DFT (r2SCAN) gives CoNi14Ru [Amm2, orthorhombic] a cell volume of 346.2 Å³ and a number of atoms in the cell of 32. vdW-DF-C09 predicts that hydrophilite (CaCl2) has a cell volume of 160.2 Å³ and a number of formula units Z of 2. DFT (r2SCAN) predicts that Zr2GaN [P63/mmc] has a cell volume of 128.9 Å³, a number of formula units Z of 2 and a volume per atom of 16.11 Å³. PET-MAD-S 1.6 (machine-learned potential) gives As2LaMg2 [P-3m1, trigonal] a cell volume of 121.0 Å³, a number of formula units Z of 1 and a volume per atom of 24.21 Å³. r2SCAN+rVV10 gives HfO3Pb [Pnma, orthorhombic] a cell volume of 292.4 Å³ and a number of formula units Z of 4. DFT-PBEsol gives As2GaIn3P2 [Amm2, orthorhombic] a cell volume of 406.1 Å³ and a number of atoms in the cell of 16. DFT (r2SCAN) gives CaHgTl [P63mc, hexagonal] a cell volume (6 atoms) of 161.9 Å³. DFT (r2SCAN) gives F9Ir2Ni [P321, trigonal] a cell volume (12 atoms) of 153.0 Å³. DFT (r2SCAN) predicts that Ga3N5Sc2 [Pmn21, orthorhombic] has a cell volume of 914.4 Å³, a number of formula units Z of 8 and a volume per atom of 11.43 Å³. DFT (r2SCAN) predicts that SrAu5Ge2 [Immm] has a cell volume of 329.8 Å³ and a number of atoms in the cell of 16. r2SCAN+rVV10 gives AgCdAlTe3 [Cm] a cell volume (Z = 2) of 380.5 Å³. DFT (r2SCAN) predicts that GeNb3V2 [C2, monoclinic] has a cell volume of 1906 Å³ and a number of formula units Z of 20. DFT (r2SCAN) predicts that HfCo3BeB [P6/mmm] has a cell volume of 126.4 Å³ and a number of atoms in the cell of 12. DFT (r2SCAN) gives Ca5Y3Mn3Ti5O24 [P1] a cell volume of 448.8 Å³ and a number of formula units Z of 1. r2SCAN+rVV10 predicts that MgO5Pb4 [I-4, tetragonal] has a cell volume of 364.4 Å³, a number of formula units Z of 2 and a volume per atom of 18.22 Å³. r2SCAN+rVV10 predicts that La3AgSb2Te2 [I212121] has a cell volume of 976.3 Å³, a number of atoms in the cell of 32 and a volume per atom of 30.51 Å³. DFT (r2SCAN) predicts that Ba2O6Ru [Cm, monoclinic] has a cell volume (72 atoms) of 1087 Å³ and a volume per atom of 15.10 Å³. DFT (r2SCAN) gives Al6Co8LuY9 [Pm, monoclinic] a cell volume of 468.7 Å³ and a number of atoms in the cell of 24. LDA+U predicts that Cl3Cr2F3 [R3, rhombohedral] has a cell volume (hexagonal axes, Z = 3) of 389.2 Å³. MACE-MPA-0+D3(BJ) (machine-learned potential) predicts that Mg2N2Sr [P-3m1, trigonal] has a cell volume (5 atoms) of 70.88 Å³. PET-MAD-S 1.6 (machine-learned potential) gives Ba3Sn2Te7 [I4/mmm, tetragonal] a cell volume of 905.6 Å³ and a number of atoms in the cell of 24. DFT (r2SCAN) predicts that AsLiO6Te [P-31c, trigonal] has a cell volume (Z = 2) of 200.7 Å³ and a volume per atom of 11.15 Å³. DFT (r2SCAN) predicts that Co12P7Ti2 [P-6, hexagonal] has a cell volume of 232.3 Å³ and a number of formula units Z of 1. DFT (r2SCAN) predicts that CNNaO [R3m, rhombohedral] has a cell volume (hexagonal axes, Z = 3) of 165.7 Å³ and a volume per atom of 13.81 Å³.